First-principles data

| compound | symmetry | theory | calculated bandgap [eV] |
|---|---|---|---|
| RbCuCrTe2S | P21/m | HSE06 | 0.00 |